Simulation summary

Formula	Symmetry	Theory	Remark	ΔEf [eV atom⁻¹]	experiment
hafnium disilicide	Pmmn	r2SCAN meta-GGA	-	-0.5	-
Ba2Ge2HF	R3m	r2SCAN meta-GGA	-	-1.5	-
ReMnB	Pnma	r2SCAN meta-GGA	-	-0.3	-
La4MgO6Te	P4/mmm	r2SCAN meta-GGA	-	-3.3	-
HfSnGe2Si2N8	Pm	DFT (PBE)	doubtful	-0.5	-
HfRuN	P3m1	MACE-MPA-0 (machine-learned potential)	-	-0.6	-
Sc6AlInN8	Pmm2	PET-OMAD-S (machine-learned potential)	-	-1.7	-
TmPd2Sb	Fm-3m	DFT (PBE)	-	-0.9	-
Gd3Tm3AuBi2	P-62m	r2SCAN meta-GGA	-	-0.8	-
Ta2TiB6	R-3m	DFT (PBEsol)	-	-0.9	-
Li2CeBr2Cl4	C2/m	r²SCAN+rVV10	-	-2.0	-
LaRuAsH	P4/nmm	r2SCAN meta-GGA	-	-0.9	-
YAlO3	R-3c	r2SCAN meta-GGA	doubtful: it includes the strain energy of another functional's geometry	-3.6	YAlO3 (perovskite, Pnma): formation enthalpy -1813.4 kJ/mol (298 K)
LiZrTe2	P63/mmc	r2SCAN meta-GGA	-	-1.1	-
Cs2Rb3AgSb2	R-3m	r²SCAN+rVV10	-	-0.5	-
ScCuAs2	P4/nmm	DFT-LDA	-	-0.8	-
AgH2F4	P21/c	r2SCAN meta-GGA	-	-1.5	-
Ir2ZnAl	P4/mmm	DFT (PBEsol)	-	-0.6	-
zinc iodate	P21	r²SCAN+rVV10	-	-0.7	-
Co3Zn	Pm-3m	r2SCAN meta-GGA	-	0.1	-
lucabindiite (KAs4O6Cl)	-	vdW-DF3-opt2	-	-1.4	-
ZrMoI2Cl5	Pc	r²SCAN+U	-	-1.5	-
TlBa2NbO6	Amm2	HSE06 hybrid DFT	-	-2.4	-
HfIn	Pnma	PET-OMAD-S (machine-learned potential)	-	-0.1	-
LaN2	Fm-3m	DFT (PBEsol)	-	0.4	-
Rb2HfBr6	P63mc	r²SCAN+rVV10	-	-1.9	-
Li4ZnSi2	R-3m	DFT-LDA	-	-0.3	-
ScW7	Im-3m	r2SCAN meta-GGA	-	0.1	-
Cs2ZrF6	P-3m1	DFT (PBEsol)	-	-3.4	-
NaMnGe	P4/nmm	r2SCAN meta-GGA	-	-0.2	-
calcium indium sulfide	P-3m1	r²SCAN+rVV10	-	-1.2	-
tantalum oxide nitride	Pca21	r2SCAN meta-GGA	-	-2.1	-